Calculated properties

| Crystal | Space group | System | Theory | Remark | Result |
|---|---|---|---|---|---|
| rhombohedral In₇N₃Sb₄ | R3 | at 4 GPa | r2SCAN | - | frequency of the lowest Γ-point optical mode (negative values denote imaginary frequencies) 43.31 cm⁻¹ |
| tetragonal AgAlSnTe₄ | I4̄ | conduction-band electrons | r2SCAN + spin-orbit coupling | The undoped crystal's own electrons and holes change the coefficient by 10 μV/K or more up to 10¹⁹ per cm³ at 900 K, and the second set's often at heavier doping and lower temperature too. Those values hang on the gap, and on giving electrons and holes the same relaxation time. r2SCAN usually makes a gap too narrow. HSE06 gives these bands a gap of 0.96 eV | maximum power factor divided by relaxation time at 300 K 4.7 ×10¹⁰ W/(m K² s); maximum power factor divided by relaxation time at 600 K 13 ×10¹⁰ W/(m K² s); maximum power factor divided by relaxation time at 900 K 21 ×10¹⁰ W/(m K² s) |
| orthorhombic MgCdCu₄O₆ | Pmm2 | - | PBEsol+DMFT | - | maximum long-time d-shell magnetic moment in the paramagnetic phase 0.838 Bohr magnetons; maximum instantaneous local moment of a d shell 0.937 Bohr magnetons |
| hexagonal Mo₂MnFe₃ | P6₃/mmc | - | r2SCAN | - | principal component of the electric field gradient at the molybdenum site 1.04 ×10²¹ V/m²; quadrupole asymmetry parameter for molybdenum 0.00; magnitude of CQ(Mo) 0.552 MHz; Mo NQR frequency ν_NQR (highest line) 0.166 MHz; principal component of the electric field gradient at the manganese site -0.73 ×10²¹ V/m²; quadrupole asymmetry parameter for manganese 0.00 |
| trigonal Li₂Ca₂NdLuF₁₂ | P3 | - | r2SCAN0 | - | volume per atom 11.4 Å3/atom |
| orthorhombic AgCuI₂ | Pmn2₁ | - | HSE06 | - | computed Eg 2.44 eV |
| film of Im3̄m Cr(111) on P2₁/m V₂O₅(001) | - | - | r2SCAN+rVV10 with HSE06 band edges | this method failed a lab check: a barrier's change between two metals on one substrate | electron injection barrier 0.29 eV; hole injection barrier 2.55 eV |
| tetragonal YNiIr₂B | P4/mmm | - | r2SCAN | - | single-crystal elastic constant C11 407 GPa; single-crystal elastic constant C12 147 GPa; single-crystal elastic constant C13 115 GPa; single-crystal elastic constant C33 322 GPa; single-crystal elastic constant C44 58.6 GPa; single-crystal elastic constant C66 94.7 GPa |
| monoclinic InGaZnO₄ | P2/m | Mg_{Zn}–F_{O} complex, chemically ordered alloy | HSE06 | shallow levels aren't counted | only stable charge state 1 e |
| orthorhombic Sc₅Te₂ | Cmcm | - | r2SCAN | - | total spin moment M_spin with spin–orbit coupling (SOC) 1.13 μB per formula unit |
| tetragonal HgCd(SeCN)₄ | I4̄ | - | r2SCAN + spin-orbit coupling | - | energy separation of the spin-split valence bands 19 meV; spin-orbit-induced spin splitting in the conduction band 0.00 meV |
| P4₁2₁2 TeO₂(100) on a P4₂/mmc PtS(112) substrate | - | - | r2SCAN+rVV10 with HSE06 band edges | - | VBO (TeO₂ relative to PtS) -2.10 eV; CBO (TeO₂ relative to PtS) 0.45 eV |
| monoclinic Zn₂Sn₂SbAs₃ | C2 | - | HSE06 + spin-orbit coupling | - | S (undoped, third-best conducting axis, 300 K) -718 μV/K; S (undoped, third-best conducting axis, 600 K) -354 μV/K; S (undoped, third-best conducting axis, 900 K) -238 μV/K |
| orthorhombic Ti₆MoRu₅ | Immm | - | r2SCAN | - | intraband plasma frequency 4.99 eV; r.m.s. Fermi speed 5.85 ×10⁵ m/s; product of resistivity and mean free path 12.6 ×10⁻¹⁶ Ω m²; ωp,min 4.83 eV; largest principal plasma frequency 5.27 eV; ρ × λ (best axis) 11.4 ×10⁻¹⁶ Ω m² |
| Li3NbO4 | P2/c | Li vacancy, site 2f at 0.5 0.87 0.25 | r2SCAN with HSE06 band edges | further charges may be stable | acceptor level (0/-) above Ev 1.06 eV; acceptor level (0/-) below Ec 4.41 eV |
| monoclinic Cs₂SnH₄F₁₀ | P2₁/c | - | r2SCAN | - | energy above hull (E_hull) 0.0 meV/atom; cohesive energy (E_coh) 3.73 eV per atom; ρ_calc 3.69 g/cm^3; ΔEf with SOC -2.392 eV per atom |
| tetragonal SrLaIn₆ | P4/mmm | - | r2SCAN | - | lightness (L*) 91; CIELAB red-green coordinate a* -2; yellowness (b*) 4; C* 5 |
| SnPbSeTe | I-4m2 | - | mBEEF | doubtful: it includes the strain energy of another functional's geometry | ΔEf -0.34 eV per atom |
| monoclinic In₂AlP₃ | Cc | - | r2SCAN | - | computed smallest direct gap 1.86 eV |
| tetragonal W₂CoIr₉ | P4/mmm | - | r2SCAN | - | principal component of the electric field gradient at the tungsten site 1.02 ×10²¹ V/m²; quadrupole asymmetry parameter for tungsten 0.23; principal component of the electric field gradient at the cobalt site 5.73 ×10²¹ V/m²; quadrupole asymmetry parameter for cobalt 0.31; magnitude of CQ(Co) 58.2 MHz; Co NQR frequency ν_NQR (highest line) 12.4 MHz |
| Y2Ti2O5S2 | I4/mmm | - | HSE06 + spin-orbit coupling | - | thermoelectric power of the undoped crystal at 900 K with density-of-states scattering -222 μV/K |
| wurtzite-stannite Cu₂HgSiSe₄ | - | Cr_{Cu}, defect formation energy minimized over growth conditions | r2SCAN with HSE06 band edges | - | ΔEf(q = +1) with the Fermi energy at the VBM 0.76 eV; ΔEf(q = 0) with the Fermi energy at the VBM 1.56 eV |
| CuGaICl3 | P1 | - | r2SCAN+rVV10 | - | electron effective mass along an axis tilted 11 degrees from [110] 0.40 m₀; electron effective mass at 11° from the normal to the ab plane 0.59 m₀; effective mass of electrons in the [11̄0] direction 0.71 m₀ |
| tetragonal In₃NbTe₂ | I4/mmm | - | r2SCAN | - | frequency of the lowest Γ-point optical mode (negative values denote imaginary frequencies) -75.19 cm⁻¹ |
| orthorhombic TlPbF₃ | Pnma | (101)-oriented surface | r2SCAN+rVV10 | - | surface energy 0.16 J m⁻² |
| cubic TiFeNiAl | F4̄3m | - | EAM (force field) | - | frequency of the lowest Γ-point optical mode (negative values denote imaginary frequencies) 190.0 cm⁻¹ |
| rhombohedral BaGeF₆ | R3̄m | Ga_{Ge} | r2SCAN with HSE06 band edges | further charges may be stable | full width at half maximum of the emission band at 300 K for electron capture at charge 0 0.83 eV |
| cubic BaCaGe₂O₆ | Fm3̄m | - | r2SCAN | without LO-TO splitting | highest phonon wavenumber at q = 0 (without LO–TO splitting) 778 cm⁻¹ |
| Sc2Te3 | R-3c | - | the study of doping limits (r2SCAN+rVV10, against HSE06's band edges) | - | p-type pinning level E_pin − E_VBM -0.13 eV; E_CBM − E_pin for n-type doping 0.10 eV |
| Sc6AsP5 | C2/m | - | r2SCAN | - | Sc 3d orbital occupancy per atom 1.8; As 4s orbital occupancy per atom 1.6; centroid of the occupied As 4s PDOS (EF = 0) -10.62 eV; As 4p orbital occupancy per atom 4.0; centroid of the occupied As 4p PDOS (EF = 0) -2.47 eV; P 3p orbital occupancy per atom 4.1 |
| monoclinic Ta₂O₅ | C2/m | - | r2SCAN+rVV10 | - | E(VB) − E(VB−1) 0.00 eV |
| monoclinic C₇H₁₁NO₄ | P2₁ | at 2 GPa | r2SCAN+D3(BJ) | - | lattice parameter a 4.403 Å; unit-cell edge length b 14.34 Å; cell length c 5.273 Å; ρ_calc 1.742 g/cm^3; average nearest-neighbour interatomic distance 1.085 Å; shortest bond length from N to its first coordination sphere 1.330 Å |